At the DFT (r2SCAN) level, tetragonal Nb5Ge3 shows an average linear coefficient of thermal expansion (CTE) at 100 K of 4.9 10⁻⁶/K, an average linear coefficient of thermal expansion (CTE) at 200 K of 7.1 10⁻⁶/K, an average linear coefficient of thermal expansion (CTE) at room temperature of 7.7 10⁻⁶/K, an average linear coefficient of thermal expansion (CTE) at 400 K of 8.0 10⁻⁶/K, an average linear coefficient of thermal expansion (CTE) at 500 K of 8.1 10⁻⁶/K and an average linear coefficient of thermal expansion (CTE) at 700 K of 8.2 10⁻⁶/K.